When NbAs2 (space group C2/m) is calculated with r2SCAN meta-GGA, the volume of the unit cell is 218.3 Å³ and the number of atoms in the cell is 12. We ran r2SCAN meta-GGA on Ca3Ag3BiP2 (space group P-6) and found that its conventional cell volume is 198.8 Å³, its number of formula units Z is 1 and its volume per atom is 22.09 Å³. We ran SOGGA on In4AlAs2P3 (space group Imm2) and found that its unit cell volume is 502.5 Å³ and its number of atoms in the cell is 20. We ran EAM (force field) on CoFeNiPt (space group No. 47) and found that its unit cell volume (Z = 1) is 46.91 Å³ and its volume per atom is 11.73 Å³. When Cd3Hg3S2Se4 (space group No. 156) is calculated with PET-OMat-S (machine-learned potential), the volume of the conventional unit cell (12 atoms) is 349.0 Å³. When zircon-type ScPO4 (space group I41/amd) is calculated with AM05, the cell volume V is 251.6 Å³ and the number of atoms in the cell is 24. We ran r²SCAN+U on BaNi2O8Pr3 (space group No. 38) and found that its cell volume is 374.6 Å³, its number of atoms in the cell is 28 and its volume per atom is 13.38 Å³. When δ-lithium aluminium oxide is calculated with GGA-PBEsol, the cell volume is 125.2 Å³ and the number of formula units Z is 4. When NiZr (space group Pm-3m) is calculated with GGA-PBEsol, the unit-cell volume (2 atoms) is 31.71 Å³. We ran PBE+D3(BJ) on InGaSeTe (space group P3m1) and found that its conventional cell volume is 237.3 Å³ and its number of formula units Z is 2. We ran GFN1-xTB (tight binding) on Si9Sn (space group No. 82) and found that its cell volume V is 454.0 Å³ and its number of formula units Z is 2. When potassium metaborate (space group No. 167) is calculated with r2SCAN meta-GGA, the unit cell volume (hexagonal axes, Z = 18) is 1020 Å³.